First-principles data

## Au3ZnAl [Cmcm]
r2SCAN results
cell volume: 322.6 Å³
number of atoms in the cell: 20
volume per atom: 16.13 Å³

## TeBr2 [P4_2/mnm]
rev-vdW-DF2 results
volume of the unit cell: 243.4 Å³
number of formula units Z: 2